First-principles data

Formula	Symmetry	Theory	Result
La1 Pd9 Zn3	C2/m	r2SCAN	energy above hull 42 meV/atom; cohesive energy 4.02 eV/atom; states at Fermi level 0.35 per eV per atom; unenhanced Sommerfeld coefficient 10.9 mJ/(mol K²); density 10.32 g/cm³
Ba3Zn2In3	Cmcm	r2SCAN	energy above hull 57 meV/atom; cohesive energy 2.47 eV/atom; states at Fermi level 0.67 per eV per atom; unenhanced Sommerfeld coefficient 12.56 mJ/(mol K²); density 5.74 g/cm³
Pa1 Pu2 Rb3 Te6	C2/m	r2SCAN+rVV10	energy above hull 0.0 meV/atom; cohesive energy 4.03 eV/atom; states at Fermi level 0.90 per eV per atom; unenhanced Sommerfeld coefficient 25.3 mJ/(mol K²); density 6.22 g/cm³; formation energy with spin-orbit coupling -1.347 eV/atom
ordered RbAlSn0.5Si0.5	P4mm	r2SCAN	energy above hull 46 meV/atom; cohesive energy 2.90 eV/atom; states at Fermi level 0.16 per eV per atom; unenhanced Sommerfeld coefficient 1.11 mJ/(mol K²); density 3.48 g/cm³; formation energy with spin-orbit coupling -0.137 eV/atom
Ga6 La1 Sc2	P6/mmm	r2SCAN	energy above hull 79 meV/atom; cohesive energy 3.83 eV/atom; states at Fermi level 0.42 per eV per atom; unenhanced Sommerfeld coefficient 9.00 mJ/(mol K²); density 5.82 g/cm³
Mg5 Pd4 Sc1	P4/mmm	r2SCAN	energy above hull 77 meV/atom; cohesive energy 3.47 eV/atom; states at Fermi level 0.44 per eV per atom; unenhanced Sommerfeld coefficient 10.4 mJ/(mol K²); density 5.72 g/cm³
Bi2 Fe1 O6 Sr1	R3	r2SCAN+U	energy above hull 132 meV/atom; states at Fermi level 0.04 per eV per atom; unenhanced Sommerfeld coefficient 1.0 mJ/(mol K²); density 7.45 g/cm³; formation energy with spin-orbit coupling -1.593 eV/atom
Ca3 Rh2 Zn1	R-3c	r2SCAN	energy above hull 79 meV/atom; cohesive energy 3.46 eV/atom; states at Fermi level 0.39 per eV per atom; unenhanced Sommerfeld coefficient 5.52 mJ/(mol K²); density 4.49 g/cm³
Cr2 Mn1 O8 Pt1	Cmmm	r2SCAN+U	energy above hull 11 meV/atom; states at Fermi level 0.25 per eV per atom; unenhanced Sommerfeld coefficient 7.1 mJ/(mol K²); density 6.80 g/cm³; formation energy with spin-orbit coupling -1.683 eV/atom
K2 O6 Pa1 Pt1	Fm-3m	r2SCAN	energy above hull 12 meV/atom; cohesive energy 5.25 eV/atom; states at Fermi level 0.45 per eV per atom; unenhanced Sommerfeld coefficient 10.7 mJ/(mol K²); density 7.09 g/cm³; formation energy with spin-orbit coupling -2.201 eV/atom
Ba3 O9 Pb2 Sb1	P-1	r2SCAN	energy above hull 0.0 meV/atom; cohesive energy 4.75 eV/atom; states at Fermi level 0.08 per eV per atom; unenhanced Sommerfeld coefficient 2.9 mJ/(mol K²); density 7.77 g/cm³; formation energy with spin-orbit coupling -2.053 eV/atom
Ti6ZnSb2	P-62m	r2SCAN	energy above hull 34 meV/atom; cohesive energy 4.27 eV/atom; states at Fermi level 0.67 per eV per atom; unenhanced Sommerfeld coefficient 14.22 mJ/(mol K²); density 6.13 g/cm³; formation energy with spin-orbit coupling -0.416 eV/atom
Co1 Ru1 Sc1 Zr1	P4mm	r2SCAN	energy above hull 13 meV/atom; cohesive energy 5.70 eV/atom; states at Fermi level 0.36 per eV per atom; unenhanced Sommerfeld coefficient 3.36 mJ/(mol K²); density 7.45 g/cm³
ordered VW2.5Mo2.5	C2/m	r2SCAN	energy above hull 12 meV/atom; cohesive energy 6.51 eV/atom; states at Fermi level 0.44 per eV per atom; unenhanced Sommerfeld coefficient 6.18 mJ/(mol K²); density 13.55 g/cm³; formation energy with spin-orbit coupling -0.060 eV/atom
Sr4Ga3Si	Pmm2	r2SCAN	energy above hull 24 meV/atom; cohesive energy 3.05 eV/atom; states at Fermi level 0.71 per eV per atom; unenhanced Sommerfeld coefficient 13.44 mJ/(mol K²); density 4.02 g/cm³
Hf3Ir5	Cmmm	r2SCAN	energy above hull 15 meV/atom; cohesive energy 7.78 eV/atom; states at Fermi level 0.44 per eV per atom; unenhanced Sommerfeld coefficient 8.24 mJ/(mol K²); density 18.98 g/cm³; formation energy with spin-orbit coupling -0.935 eV/atom
Au2 Sr1 Zn1	Pnma	r2SCAN	energy above hull 26 meV/atom; cohesive energy 3.15 eV/atom; states at Fermi level 0.42 per eV per atom; unenhanced Sommerfeld coefficient 3.96 mJ/(mol K²); density 10.41 g/cm³; formation energy with spin-orbit coupling -0.623 eV/atom
Ca1 Ni1 Sn3	I4mm	r2SCAN	energy above hull 55 meV/atom; cohesive energy 3.66 eV/atom; states at Fermi level 0.32 per eV per atom; unenhanced Sommerfeld coefficient 3.75 mJ/(mol K²); density 6.37 g/cm³; formation energy with spin-orbit coupling -0.360 eV/atom
Al3 Ca2 Ir2 Zn1	Cm	r2SCAN	energy above hull 57 meV/atom; cohesive energy 4.50 eV/atom; states at Fermi level 0.47 per eV per atom; unenhanced Sommerfeld coefficient 8.96 mJ/(mol K²); density 6.37 g/cm³; formation energy with spin-orbit coupling -0.658 eV/atom
Ba2CuZrSe5	Cmc21	r2SCAN+rVV10	energy above hull 54 meV/atom; cohesive energy 4.74 eV/atom; states at Fermi level 0.42 per eV per atom; unenhanced Sommerfeld coefficient 9.00 mJ/(mol K²); density 5.62 g/cm³
Sb4 W5	I4/m	r2SCAN	energy above hull 382 meV/atom; cohesive energy 5.18 eV/atom; states at Fermi level 0.52 per eV per atom; unenhanced Sommerfeld coefficient 11.16 mJ/(mol K²); density 13 g/cm³; formation energy with spin-orbit coupling 0.403 eV/atom
Sc2CoIrGa4	Amm2	r2SCAN	energy above hull 51 meV/atom; cohesive energy 4.55 eV/atom; states at Fermi level 0.59 per eV per atom; unenhanced Sommerfeld coefficient 11.20 mJ/(mol K²); density 8.01 g/cm³; formation energy with spin-orbit coupling -0.637 eV/atom
Bi1 P2 Sr4	I-42d	r2SCAN+rVV10	energy above hull 96 meV/atom; cohesive energy 3.64 eV/atom; states at Fermi level 0.82 per eV per atom; unenhanced Sommerfeld coefficient 13.58 mJ/(mol K²); density 4.77 g/cm³; formation energy with spin-orbit coupling -1.161 eV/atom
Am2 Br1 F4	R-3m	r2SCAN	energy above hull 0.0 meV/atom; cohesive energy 5.00 eV/atom; states at Fermi level 1.13 per eV per atom; unenhanced Sommerfeld coefficient 18.69 mJ/(mol K²); density 8.81 g/cm³; formation energy with spin-orbit coupling -3.645 eV/atom
Ga1 La1 Zn2	Amm2	r2SCAN	energy above hull 66 meV/atom; cohesive energy 2.91 eV/atom; states at Fermi level 0.34 per eV per atom; unenhanced Sommerfeld coefficient 3.16 mJ/(mol K²); density 6.92 g/cm³
Ir2 Ru1	P-3m1	r2SCAN	energy above hull 23 meV/atom; cohesive energy 6.87 eV/atom; states at Fermi level 0.89 per eV per atom; unenhanced Sommerfeld coefficient 6.33 mJ/(mol K²); density 19.23 g/cm³; formation energy with spin-orbit coupling -0.028 eV/atom
Fe3Ge4	C2/m	r2SCAN	energy above hull 89 meV/atom; cohesive energy 4.17 eV/atom; states at Fermi level 0.37 per eV per atom; unenhanced Sommerfeld coefficient 6.09 mJ/(mol K²); density 7.30 g/cm³
Au4 Ba3 Mg4	I-43m	r2SCAN	energy above hull 47 meV/atom; cohesive energy 2.99 eV/atom; states at Fermi level 0.63 per eV per atom; unenhanced Sommerfeld coefficient 16.3 mJ/(mol K²); density 6.93 g/cm³; formation energy with spin-orbit coupling -0.584 eV/atom
Ta2Mn4Al3C3	C2/c	r2SCAN	energy above hull 84 meV/atom; cohesive energy 5.52 eV/atom; states at Fermi level 0.41 per eV per atom; unenhanced Sommerfeld coefficient 11.5 mJ/(mol K²); density 8.12 g/cm³; formation energy with spin-orbit coupling -0.319 eV/atom
Ca1 Ge6 Ru4	I-42m	r2SCAN	energy above hull 91 meV/atom; cohesive energy 4.92 eV/atom; states at Fermi level 0.29 per eV per atom; unenhanced Sommerfeld coefficient 7.6 mJ/(mol K²); density 7.60 g/cm³
Sc5 Se5 Te1	C2/m	r2SCAN	energy above hull 70 meV/atom; cohesive energy 4.97 eV/atom; states at Fermi level 0.46 per eV per atom; unenhanced Sommerfeld coefficient 12.0 mJ/(mol K²); density 4.92 g/cm³; formation energy with spin-orbit coupling -1.783 eV/atom
ordered Zr0.5Ti0.5CuGe2	P4mm	r2SCAN	energy above hull 15 meV/atom; cohesive energy 4.63 eV/atom; states at Fermi level 0.44 per eV per atom; unenhanced Sommerfeld coefficient 4.16 mJ/(mol K²); density 7.37 g/cm³